Calculated properties

C14H20N2S2 (P-1) by r2SCAN+rVV10 → nearest neighbours (C–H) 1.08 Å, nearest neighbours (C–N) 1.34 Å, nearest neighbours (C–C) 1.39 Å, nearest neighbours (C–S) 1.69 Å